r2SCAN+rVV10 run on BiSe2 (C2/m) finished: volume = 27.8 Å³/atom
r2SCAN with hybrid band edges run on GaN with a Si0.7Sc0.3O1.59N0.18 overlayer (remark: a learned potential made the glass) finished: hole barrier = 1.15 eV